DFT results

monoclinic Ta$_2$K$_3$AsS$_{11}$ in Cc, monoclinic | RPBE (remark: it relaxed far from the starting structure) | cell parameter a 14.864 Å | lattice parameter b 14.390 Å | unit-cell edge length c 10.195 Å | unit-cell angle β 99.12 deg